Simulation summary

Within r²SCAN, a neutral Cd vacancy in Cu2CdO4 (I41/a) (Cd-rich) is found to have a formation energy E_f of 6.27 eV.

Hg2RhF8 (P-1) was studied in HSE, where its calculated band-gap energy equals 2.32 eV.

Within r²SCAN, DyAuSn (P6_3mc) (remark: 4f levels left out) is found to have a calculated Eg^SOC of 0.00 eV.

Within r²SCAN, 121Sb Mössbauer spectroscopy of Sc5Al2Sb (I4/mcm) is found to have a Sb isomer shift relative to InSb of 1.78 mm/s, an eQV_zz(Sb) of 3.87 mm/s, an electric field gradient Vzz at Sb of -8.82 ×10²¹ V/m² and a quadrupole asymmetry parameter for antimony of 0.00.